Calculated properties

Task: estimate the DFT-r2SCAN result for CrY2N3 (space group Immm, #71).
Answer: Y 4d orbital occupancy per atom 1.5, mean energy of the filled yttrium 4d states measured from the Fermi level -2.76 eV, Cr 3d orbital occupancy per atom 4.4, mean energy of the filled chromium 3d states measured from the Fermi level -2.74 eV, N 2p orbital occupancy per atom 4.1 and mean energy of the filled nitrogen 2p states measured from the Fermi level -2.90 eV

Q: What does DFT-r2SCAN give for Au9InSn2 (space group P-1)?
A: The Au 5d orbital occupancy per atom is 9.7, the mean energy of the filled gold 5d states measured from the Fermi level is -4.55 eV, the In 5s orbital occupancy per atom is 1.3, the mean energy of the filled indium 5s states measured from the Fermi level is -6.17 eV, the In 5p orbital occupancy per atom is 2.3 and the mean energy of the filled indium 5p states measured from the Fermi level is -4.25 eV.

Task: estimate the DFT-r2SCAN result for WCeO5 (space group C2/c, #15).
Answer: Ce 5d orbital occupancy per atom 1.3, occupied Ce 5d band centre relative to the VBM -3.09 eV, Ce 4f orbital occupancy per atom 0.9, occupied Ce 4f band centre relative to the VBM -1.58 eV, W 5d orbital occupancy per atom 3.0 and occupied W 5d band centre relative to the VBM -4.40 eV

Q: What does DFT-r2SCAN give for Os3U2Si5 (space group C2/c, #15)?
A: The Si 3p orbital occupancy per atom is 2.6 and the mean energy of the filled silicon 3p states measured from the Fermi level is -4.07 eV.

Task: estimate the DFT-r2SCAN result for Nb5CrRu10B4 (space group P4/m).
Answer: B 2p orbital occupancy per atom 2.4 and mean energy of the filled boron 2p states measured from the Fermi level -4.64 eV

Q: What does r2SCAN+rVV10 give for C18H18O (space group P21)?
A: The C 2p orbital occupancy per atom is 2.9, the occupied C 2p band centre relative to the VBM is -4.70 eV, the H 1s orbital occupancy per atom is 0.7, the occupied H 1s band centre relative to the VBM is -5.47 eV, the O 2p orbital occupancy per atom is 4.6 and the occupied O 2p band centre relative to the VBM is -3.60 eV.

Q: What does r2SCAN+rVV10 give for Sn2InBiTe5 (space group Cmc21, #36)?
A: The Bi 6s orbital occupancy per atom is 2.0, the occupied Bi 6s band centre relative to the VBM is -10.59 eV, the Bi 6p orbital occupancy per atom is 2.6, the In 5s orbital occupancy per atom is 1.1, the occupied In 5s band centre relative to the VBM is -5.95 eV and the In 5p orbital occupancy per atom is 1.8.

Q: What does r2SCAN+U give for CsMnCl3·2H2O (space group Pcca, #54)?
A: The Cs 5p orbital occupancy per atom is 6.0, the occupied Cs 5p band centre relative to the VBM is -6.80 eV, the Mn 3d orbital occupancy per atom is 5.2, the occupied Mn 3d band centre relative to the VBM is -2.21 eV, the O 2p orbital occupancy per atom is 5.0 and the occupied O 2p band centre relative to the VBM is -4.91 eV.

Task: estimate the r2SCAN+U result for Ag3FeF7 (space group Cm).
Answer: Ag 4d orbital occupancy per atom 9.7, occupied Ag 4d band centre relative to the VBM -1.51 eV, Fe 3d orbital occupancy per atom 5.5, occupied Fe 3d band centre relative to the VBM -6.53 eV, F 2p orbital occupancy per atom 5.7 and occupied F 2p band centre relative to the VBM -3.90 eV

Q: What does r2SCAN+rVV10 give for C6H4N10S2Zn (space group C2/c)?
A: The H 1s orbital occupancy per atom is 0.7, the occupied H 1s band centre relative to the VBM is -7.79 eV, the S 3p orbital occupancy per atom is 4.3 and the occupied S 3p band centre relative to the VBM is -1.63 eV.

Q: What does r2SCAN+rVV10 give for PaKRb2S4 (space group P2/m, #10)?
A: The Rb 4p orbital occupancy per atom is 6.0, the occupied Rb 4p band centre relative to the VBM is -10.44 eV, the K 3p orbital occupancy per atom is 6.0, the occupied K 3p band centre relative to the VBM is -12.38 eV, the Pa 6d orbital occupancy per atom is 2.7 and the Pa 5f orbital occupancy per atom is 1.7.

Task: estimate the DFT-r2SCAN result for Li4RhIrO6 (space group C2).
Answer: Rh 4d orbital occupancy per atom 7.2, occupied Rh 4d band centre relative to the VBM -3.04 eV, Ir 5d orbital occupancy per atom 6.5, occupied Ir 5d band centre relative to the VBM -4.31 eV, O 2p orbital occupancy per atom 5.0 and occupied O 2p band centre relative to the VBM -4.16 eV

Q: What does DFT-r2SCAN give for Al4Ga3Ba2Si (space group P-4m2, #115)?
A: The Ba 5p orbital occupancy per atom is 5.9, the mean energy of the filled barium 5p states measured from the Fermi level is -13.72 eV, the Ga 4s orbital occupancy per atom is 1.1, the mean energy of the filled gallium 4s states measured from the Fermi level is -6.59 eV, the Ga 4p orbital occupancy per atom is 2.6 and the mean energy of the filled gallium 4p states measured from the Fermi level is -2.87 eV.

Q: What does DFT-r2SCAN give for c-Na3PSe4?
A: The P 3p orbital occupancy per atom is 3.0, the Se 4p orbital occupancy per atom is 4.7 and the occupied Se 4p band centre relative to the VBM is -2.03 eV.

Task: estimate the DFT-r2SCAN result for BiIrY (space group P-62m, #189).
Answer: Y 4d orbital occupancy per atom 2.1, mean energy of the filled yttrium 4d states measured from the Fermi level -2.89 eV, Ir 5d orbital occupancy per atom 8.2, mean energy of the filled iridium 5d states measured from the Fermi level -2.66 eV, Bi 6s orbital occupancy per atom 1.6 and mean energy of the filled bismuth 6s states measured from the Fermi level -12.05 eV

Q: What does DFT-r2SCAN give for Sc4Au3LaO12 (space group Im-3, #204)?
A: The La 5d orbital occupancy per atom is 1.1, the occupied La 5d band centre relative to the VBM is -2.51 eV, the La 4f orbital occupancy per atom is 0.2, the occupied La 4f band centre relative to the VBM is -1.56 eV, the Au 5d orbital occupancy per atom is 8.8 and the occupied Au 5d band centre relative to the VBM is -3.38 eV.